Calculations on Zr3Pd4Bi2Sb2 [I-42m] with HSE06 with spin–orbit coupling yield an electrical conductivity per relaxation time σ/τ of the undoped material at 600 K of 0.0032 ×10¹⁸ per Ω m s and an electrical conductivity per relaxation time σ/τ of the undoped material at 900 K of 0.087 ×10¹⁸ per Ω m s. With r2SCAN with spin–orbit coupling, we obtain for Ag2VO2(AsO4) [P-1, #2] (remark: The undoped crystal's own electrons and holes change the coefficient by 10 μV/K or more up to 10¹⁸ per cm³ at 900 K, and the second set's often at heavier doping and lower temperature too. Those values hang on the gap, and on giving electrons and holes the same relaxation time. r2SCAN usually makes a gap too narrow. HSE06 gives these bands a gap of 2.88 eV; The holes are so heavy that they may hop rather than move in bands, which the calculation assumes) an electrical conductivity per relaxation time σ/τ of the undoped material at 900 K of 0.00052 ×10¹⁸ per Ω m s. With r2SCAN with spin–orbit coupling, we obtain for KTiPSe5 [C2/m, #12] (remark: The undoped crystal's own electrons and holes change the coefficient by 10 μV/K or more up to 10¹⁹ per cm³ at 900 K, and the second set's often at heavier doping and lower temperature too. Those values hang on the gap, and on giving electrons and holes the same relaxation time. r2SCAN usually makes a gap too narrow. HSE06 gives these bands a gap of 1.63 eV) an electrical conductivity per relaxation time σ/τ of the undoped material at 600 K of 0.00041 ×10¹⁸ per Ω m s and an electrical conductivity per relaxation time σ/τ of the undoped material at 900 K of 0.017 ×10¹⁸ per Ω m s. With r2SCAN with spin–orbit coupling, we obtain for AgIn2AsTe2 [I-4m2, #119] (remark: The undoped crystal's own electrons and holes change the coefficient by 10 μV/K or more up to 10¹⁹ per cm³ at 300 K, up to 10¹⁹ at 600 K and up to 10²⁰ at 900 K, and the second set's often at heavier doping and lower temperature too. Those values, of which some even have their sign reversed, hang on the gap, and on giving electrons and holes the same relaxation time. r2SCAN usually makes a gap too narrow. HSE06 gives these bands a gap of 0.34 eV) a ratio of a-axis electrical conductivity to relaxation time at 300 K without doping of 0.29 ×10¹⁸ per Ω m s, a ratio of a-axis electrical conductivity to relaxation time at 600 K without doping of 0.98 ×10¹⁸ per Ω m s, a ratio of a-axis electrical conductivity to relaxation time at 900 K without doping of 2.0 ×10¹⁸ per Ω m s, an undoped electrical conductivity over relaxation time along the c axis at 300 K of 0.17 ×10¹⁸ per Ω m s, an undoped electrical conductivity over relaxation time along the c axis at 600 K of 0.72 ×10¹⁸ per Ω m s and an undoped electrical conductivity over relaxation time along the c axis at 900 K of 1.6 ×10¹⁸ per Ω m s. With HSE06 with spin–orbit coupling, we obtain for BaCuScTe3 [Cmcm] an undoped electrical conductivity over relaxation time along the c axis at 300 K of 8.8e-06 ×10¹⁸ per Ω m s, an undoped electrical conductivity over relaxation time along the c axis at 600 K of 0.0076 ×10¹⁸ per Ω m s and an undoped electrical conductivity over relaxation time along the c axis at 900 K of 0.095 ×10¹⁸ per Ω m s. Calculations on ScAgGe [P-62m, #189] with HSE06 with spin–orbit coupling yield a ratio of a-axis electrical conductivity to relaxation time at 300 K without doping of 17 ×10¹⁸ per Ω m s, a ratio of a-axis electrical conductivity to relaxation time at 600 K without doping of 19 ×10¹⁸ per Ω m s, a ratio of a-axis electrical conductivity to relaxation time at 900 K without doping of 23 ×10¹⁸ per Ω m s, an undoped electrical conductivity over relaxation time along the c axis at 300 K of 71 ×10¹⁸ per Ω m s, an undoped electrical conductivity over relaxation time along the c axis at 600 K of 77 ×10¹⁸ per Ω m s and an undoped electrical conductivity over relaxation time along the c axis at 900 K of 84 ×10¹⁸ per Ω m s. Calculations on Ca3SiO [Imma, #74] with r2SCAN with spin–orbit coupling (remark: The undoped crystal's own electrons and holes change the coefficient by 10 μV/K or more up to 10¹⁸ per cm³ at 600 K and up to 10¹⁹ at 900 K, and the second set's often at heavier doping and lower temperature too. Those values hang on the gap, and on giving electrons and holes the same relaxation time. r2SCAN usually makes a gap too narrow. HSE06 gives these bands a gap of 0.58 eV) yield an electrical conductivity per relaxation time σ/τ of the undoped material at 300 K of 0.0048 ×10¹⁸ per Ω m s, an electrical conductivity per relaxation time σ/τ of the undoped material at 600 K of 0.27 ×10¹⁸ per Ω m s and an electrical conductivity per relaxation time σ/τ of the undoped material at 900 K of 1.3 ×10¹⁸ per Ω m s. Calculations on GaAlP2 [I-42d, #122] with r2SCAN with spin–orbit coupling yield an electrical conductivity per relaxation time σ/τ of the undoped material at 900 K of 0.00010 ×10¹⁸ per Ω m s. Calculations on BaCdPF [P4/nmm, #129] with r2SCAN with spin–orbit coupling yield a ratio of a-axis electrical conductivity to relaxation time at 900 K without doping of 0.0019 ×10¹⁸ per Ω m s and an undoped electrical conductivity over relaxation time along the c axis at 900 K of 0.00013 ×10¹⁸ per Ω m s. Calculations on monoclinic InSe [C2/m, #12] with HSE06 with spin–orbit coupling yield an intrinsic σ/τ along the most conductive axis at 900 K of 0.00076 ×10¹⁸ per Ω m s, a second-largest principal value of intrinsic σ/τ at 900 K of 0.00046 ×10¹⁸ per Ω m s and an undoped electrical conductivity normalised by relaxation time τ (third principal axis, 900 K) of 0.00036 ×10¹⁸ per Ω m s. With r2SCAN with spin–orbit coupling, we obtain for HgCdOSe [Pca21, #29] (remark: The undoped crystal's own electrons and holes change the coefficient by 10 μV/K or more up to 10²⁰ per cm³ at 300 K, up to 10²¹ at 600 K and up to 10²¹ at 900 K, and the second set's often at heavier doping and lower temperature too. Those values, of which some even have their sign reversed, hang on the overlap, and on giving electrons and holes the same relaxation time. r2SCAN can close a real gap. HSE06 gives these bands a gap of 0.16 eV) a ratio of a-axis electrical conductivity to relaxation time at 300 K without doping of 2.7 ×10¹⁸ per Ω m s, a ratio of a-axis electrical conductivity to relaxation time at 600 K without doping of 4.6 ×10¹⁸ per Ω m s, a ratio of a-axis electrical conductivity to relaxation time at 900 K without doping of 6.9 ×10¹⁸ per Ω m s, a ratio of b-axis electrical conductivity to relaxation time at 300 K without doping of 1.8 ×10¹⁸ per Ω m s, a ratio of b-axis electrical conductivity to relaxation time at 600 K without doping of 3.7 ×10¹⁸ per Ω m s and a ratio of b-axis electrical conductivity to relaxation time at 900 K without doping of 6.1 ×10¹⁸ per Ω m s. Calculations on ZrGeSe3S [Cmc21, #36] with HSE06 with spin–orbit coupling yield a ratio of a-axis electrical conductivity to relaxation time at 600 K without doping of 4.2e-05 ×10¹⁸ per Ω m s, a ratio of a-axis electrical conductivity to relaxation time at 900 K without doping of 0.0047 ×10¹⁸ per Ω m s, a ratio of b-axis electrical conductivity to relaxation time at 600 K without doping of 1.7e-05 ×10¹⁸ per Ω m s, a ratio of b-axis electrical conductivity to relaxation time at 900 K without doping of 0.0015 ×10¹⁸ per Ω m s, an undoped electrical conductivity over relaxation time along the c axis at 600 K of 3.6e-05 ×10¹⁸ per Ω m s and an undoped electrical conductivity over relaxation time along the c axis at 900 K of 0.0035 ×10¹⁸ per Ω m s. Calculations on SrPdSi [P213, #198] with HSE06 with spin–orbit coupling yield an electrical conductivity per relaxation time σ/τ of the undoped material at 300 K of 150 ×10¹⁸ per Ω m s, an electrical conductivity per relaxation time σ/τ of the undoped material at 600 K of 150 ×10¹⁸ per Ω m s and an electrical conductivity per relaxation time σ/τ of the undoped material at 900 K of 150 ×10¹⁸ per Ω m s. Calculations on HgCd3O4 [Pmn21, #31] with r2SCAN with spin–orbit coupling (remark: The undoped crystal's own electrons and holes change the coefficient by 10 μV/K or more up to 10²⁰ per cm³ at 300 K, up to 10²⁰ at 600 K and up to 10²¹ at 900 K, and the second set's often at heavier doping and lower temperature too. Those values, of which some even have their sign reversed, hang on the gap, and on giving electrons and holes the same relaxation time. r2SCAN usually makes a gap too narrow. HSE06 gives these bands a gap of 0.56 eV) yield a ratio of a-axis electrical conductivity to relaxation time at 300 K without doping of 1.3 ×10¹⁸ per Ω m s, a ratio of a-axis electrical conductivity to relaxation time at 600 K without doping of 3.6 ×10¹⁸ per Ω m s, a ratio of a-axis electrical conductivity to relaxation time at 900 K without doping of 6.1 ×10¹⁸ per Ω m s, a ratio of b-axis electrical conductivity to relaxation time at 300 K without doping of 1.3 ×10¹⁸ per Ω m s, a ratio of b-axis electrical conductivity to relaxation time at 600 K without doping of 3.5 ×10¹⁸ per Ω m s and a ratio of b-axis electrical conductivity to relaxation time at 900 K without doping of 6.0 ×10¹⁸ per Ω m s. With HSE06 with spin–orbit coupling, we obtain for Li2BaSi [Pmmn, #59] an undoped electrical conductivity over relaxation time along the c axis at 300 K of 5.9 ×10¹⁸ per Ω m s, an undoped electrical conductivity over relaxation time along the c axis at 600 K of 8.4 ×10¹⁸ per Ω m s and an undoped electrical conductivity over relaxation time along the c axis at 900 K of 11 ×10¹⁸ per Ω m s. With r2SCAN with spin–orbit coupling, we obtain for In2Te3 [Imm2] (remark: The undoped crystal's own electrons and holes change the coefficient by 10 μV/K or more up to 10¹⁸ per cm³ at 600 K and up to 10¹⁹ at 900 K, and the second set's often at heavier doping and lower temperature too. Those values, of which some even have their sign reversed, hang on the gap, and on giving electrons and holes the same relaxation time. r2SCAN usually makes a gap too narrow. HSE06 gives these bands a gap of 0.86 eV) an electrical conductivity per relaxation time σ/τ of the undoped material at 300 K of 3.1e-05 ×10¹⁸ per Ω m s, an electrical conductivity per relaxation time σ/τ of the undoped material at 600 K of 0.020 ×10¹⁸ per Ω m s and an electrical conductivity per relaxation time σ/τ of the undoped material at 900 K of 0.23 ×10¹⁸ per Ω m s.